DFT results

## tetragonal potassium sodium nickel fluoride (K₂NaNiF₆) (I4/mmm)
DFT-HSE06 results
computed direct band gap: 2.82 eV

## tetragonal ordered RbBr₀.₈Cl₀.₂ (I4/mmm)
DFT-HSE06 results
computed direct band gap: 5.57 eV
bandgap calculated with spin–orbit coupling (SOC): 5.40 eV
computed SOC-corrected minimum direct gap: 5.40 eV

## Sr3CoInO6 (R-3c)
GW (G0W0 from r2SCAN) results
computed direct band gap: 3.51 eV
quasiparticle renormalization factor Z at the VBM: 0.70
bandgap calculated with spin–orbit coupling (SOC): 3.44 eV
computed SOC-corrected minimum direct gap: 3.47 eV

## FeBr2 (C2/m)
DFT-HSE06 results
computed direct band gap: 3.25 eV

## Rb2PaOCl5 (I4mm)
DFT-HSE06 results
computed direct band gap: 5.19 eV
bandgap calculated with spin–orbit coupling (SOC): 4.92 eV
computed SOC-corrected minimum direct gap: 4.94 eV

## tetragonal potassium thallium vanadium telluride (K₂TlVTe₄) (I-42m)
DFT-HSE06 results
computed direct band gap: 1.51 eV
bandgap calculated with spin–orbit coupling (SOC): 1.38 eV
computed SOC-corrected minimum direct gap: 1.38 eV

## triclinic TlTaH₂Cl₈ (P-1)
DFT-HSE06 results
computed direct band gap: 3.55 eV
bandgap calculated with spin–orbit coupling (SOC): 3.48 eV
computed SOC-corrected minimum direct gap: 3.48 eV

## rhombohedral BaHf(BO₃)₂ (R-3)
DFT-HSE06 results
computed direct band gap: 6.61 eV
bandgap calculated with spin–orbit coupling (SOC): 6.60 eV
computed SOC-corrected minimum direct gap: 6.60 eV

## Cs5AuBi2 (R-3m)
DFT-r2SCAN results
computed direct band gap: 1.28 eV

## monoclinic NaCdSbTe₃ (P2₁/m)
r2SCAN+rVV10 results
computed direct band gap: 1.41 eV
bandgap calculated with spin–orbit coupling (SOC): 1.09 eV

## orthorhombic silver nickel vanadium oxide (AgNiVO₄) (Pnma)
DFT-HSE06 results
computed direct band gap: 3.59 eV
bandgap calculated with spin–orbit coupling (SOC): 3.43 eV

## monoclinic potassium sodium osmium oxide (K₂Na₂OsO₆) (C2/m)
DFT-HSE06 results
computed direct band gap: 2.52 eV
bandgap calculated with spin–orbit coupling (SOC): 2.45 eV
computed SOC-corrected minimum direct gap: 2.45 eV

## tetragonal Ba₃GeO₅ (I4/mcm)
r2SCAN0 results
computed direct band gap: 5.80 eV
ρ_calc: 6.10 g/cm^3
formation energy ΔEcp relative to the most competing phases: -10 meV per atom
measured: Ba3GeO5 (tetragonal): density 5.79 g/cm³

## monoclinic sodium copper manganese sulfide (Na₂CuMnS₄) (C2)
DFT-HSE06 results
computed direct band gap: 0.19 eV

## K3Sc3ZrTe8 (R-3m)
r2SCAN+rVV10 results
computed direct band gap: 0.68 eV
bandgap calculated with spin–orbit coupling (SOC): 0.37 eV

## monoclinic Sr₄Ti₅Si₄O₂₂ (C2/m)
DFT-r2SCAN results
computed direct band gap: 2.42 eV

## La3ScS6 (R-3)
DFT-HSE06 results
computed direct band gap: 3.57 eV
bandgap calculated with spin–orbit coupling (SOC): 3.48 eV

## hexagonal lithium beryllium antimonide (LiBeSb) (P6₃mc)
DFT-HSE06 results
computed direct band gap: 1.75 eV
bandgap calculated with spin–orbit coupling (SOC): 1.11 eV

## monoclinic Cs₂Pd(SeO₃)₂ (C2/m)
DFT-r2SCAN results
computed direct band gap: 1.90 eV

## monoclinic BiMnTeO₆ (P2₁/c)
DFT-HSE06 results
computed direct band gap: 2.97 eV
bandgap calculated with spin–orbit coupling (SOC): 2.86 eV

## Na2Sr3PaS6 (C2/m)
DFT-HSE06 results
computed direct band gap: 2.13 eV

## orthorhombic LaSBr (Pbca)
DFT-r2SCAN results
computed direct band gap: 3.09 eV

## triclinic C₁₆H₁₅F₃N₂S (P-1)
DFT-HSE06 results
computed direct band gap: 4.30 eV
bandgap calculated with spin–orbit coupling (SOC): 4.24 eV

## rhombohedral lithium calcium oxide (Li₄Ca₃O₅) (R-3m)
DFT-HSE06 results
computed direct band gap: 6.09 eV